Computed values

Compound	Space group	Case	Theory	Remark	Result
double perovskite barium yttrium tantalate	Fm-3m, No. 225	tantalum-site vacancy, in the growth limit that most favours this defect	r2SCAN with HSE06 band edges	The perfect crystal gains by a distortion that a defect or a carrier set off in another calculation, so it is probably unstable at 0 K, and these numbers are for the undistorted form	energy of formation for net charge -4 with the electron chemical potential at the VBM 14.21 eV; energy of formation for net charge -5 with the electron chemical potential at the VBM 16.34 eV
orthorhombic copper zinc germanium sulfide	-	magnesium replacing copper, in the growth limit that most favours this defect	r2SCAN with HSE06 band edges	-	energy of formation for net charge +1 with the electron chemical potential at the VBM 0.06 eV
orthorhombic Al2Sb6Sr5	Pnma, No. 62	carbon replacing antimony, position 8d, fractional coordinates 0.17, 0.56, 0.17, growth limit with the lowest E_form for this defect	r2SCAN+rVV10 with HSE06 band edges	-	energy of formation for net charge +1 with the electron chemical potential at the VBM 3.62 eV; energy of formation for net charge 0 with the electron chemical potential at the VBM 3.14 eV; energy of formation for net charge -1 with the electron chemical potential at the VBM 3.16 eV
pyrochlore scandium disilicate	-	phosphorus replacing silicon, in the growth limit that most favours this defect	r2SCAN with HSE06 band edges	further charges may be stable	energy of formation for net charge +1 with the electron chemical potential at the VBM -1.96 eV
orthorhombic Ag2CdS2Se2Sn	Fmm2, No. 42	nitrogen replacing selenium, in the growth limit that most favours this defect	r2SCAN+rVV10 with HSE06 band edges	-	energy of formation for net charge +1 with the electron chemical potential at the VBM 4.23 eV; energy of formation for net charge 0 with the electron chemical potential at the VBM 3.53 eV; energy of formation for net charge -1 with the electron chemical potential at the VBM 4.14 eV
tetragonal HgP2	P4_32_12, No. 96	carbon replacing phosphorus, 8b site (0.02, 0.02, 0.63), under growth conditions most favorable to the defect	r2SCAN with HSE06 band edges	further charges may be stable	energy of formation for net charge +1 with the electron chemical potential at the VBM 2.90 eV; energy of formation for net charge -1 with the electron chemical potential at the VBM 3.15 eV
2H-MoS2	P63/mmc	Bi on S's site, in the growth that favours it most	r2SCAN+rVV10 with HSE06 band edges	-	energy of formation for net charge +1 with the electron chemical potential at the VBM 1.52 eV; energy of formation for net charge 0 with the electron chemical potential at the VBM 1.26 eV; energy of formation for net charge -1 with the electron chemical potential at the VBM 1.59 eV
hexagonal AlInO3	P6_3/mmc, No. 194	nitrogen replacing oxygen, Wyckoff position 4f (1/3, 2/3, 0.09), most favorable growth conditions for the defect	r2SCAN with HSE06 band edges	-	energy of formation for net charge +2 with the electron chemical potential at the VBM 1.27 eV; energy of formation for net charge 0 with the electron chemical potential at the VBM 3.28 eV; energy of formation for net charge -1 with the electron chemical potential at the VBM 5.20 eV
tetragonal AlBCu2S4	I-4, No. 82	aluminum-site vacancy, in the growth limit that most favours this defect	r2SCAN with HSE06 band edges	-	energy of formation for net charge -3 with the electron chemical potential at the VBM 5.89 eV
corundum-type Mg4O9Ta2	-	chlorine replacing oxygen, Wyckoff site 12g, x = 0.03, y = 0.35, z = 0.92, growth conditions minimizing the defect's E_form	r2SCAN with HSE06 band edges	-	energy of formation for net charge +1 with the electron chemical potential at the VBM -1.89 eV; energy of formation for net charge 0 with the electron chemical potential at the VBM 3.06 eV; energy of formation for net charge -1 with the electron chemical potential at the VBM 8.40 eV
monoclinic Se2TeZn3	Cc, No. 9	zinc-site vacancy, under growth conditions most conducive to the defect, on the 4a site at (0.02, 0.24, 0.5)	r2SCAN+rVV10 with HSE06 band edges	-	energy of formation for net charge +2 with the electron chemical potential at the VBM 2.26 eV; energy of formation for net charge +1 with the electron chemical potential at the VBM 3.29 eV; energy of formation for net charge 0 with the electron chemical potential at the VBM 2.37 eV; energy of formation for net charge -2 with the electron chemical potential at the VBM 3.25 eV
monoclinic Li4O5Se	C2/c, No. 15	nitrogen replacing oxygen, Wyckoff site 4e at 0, 0.37, 0.25, growth conditions giving the lowest defect formation energy	r2SCAN with HSE06 band edges	-	energy of formation for net charge 0 with the electron chemical potential at the VBM 4.28 eV; energy of formation for net charge -1 with the electron chemical potential at the VBM 7.02 eV
tetragonal BaHfN2	P4/nmm, No. 129	hafnium-site vacancy, in the growth limit that most favours this defect	r2SCAN with HSE06 band edges	-	energy of formation for net charge -3 with the electron chemical potential at the VBM 8.66 eV; energy of formation for net charge -4 with the electron chemical potential at the VBM 10.32 eV
Al6Ge5	R-3c	Al vacancy, in the growth that favours it most	r2SCAN with HSE06 band edges	-	energy of formation for net charge 0 with the electron chemical potential at the VBM 1.66 eV; energy of formation for net charge -1 with the electron chemical potential at the VBM 1.66 eV; energy of formation for net charge -2 with the electron chemical potential at the VBM 2.08 eV
delafossite copper gallium oxide	R-3m, No. 166	antisite copper on the gallium sublattice, in the growth limit that most favours this defect	r2SCAN with HSE06 band edges	further charges may be stable	energy of formation for net charge -1 with the electron chemical potential at the VBM 1.58 eV; energy of formation for net charge -2 with the electron chemical potential at the VBM 4.41 eV
orthorhombic BFMg2O3	Pnma, No. 62	sulfur replacing fluorine, in the growth limit that most favours this defect	r2SCAN with HSE06 band edges	further charges may be stable	energy of formation for net charge +1 with the electron chemical potential at the VBM 1.57 eV; energy of formation for net charge 0 with the electron chemical potential at the VBM 3.46 eV; energy of formation for net charge -1 with the electron chemical potential at the VBM 5.93 eV